Computed values

Formula  Space group  System  Functional  Transition level above valence band (-2/-4) [eV]  Transition level below conduction band (-2/-4) [eV]
beta-MoSi2  P6222  C on Si's site  r2SCAN with HSE06 band edges  0.48  0.06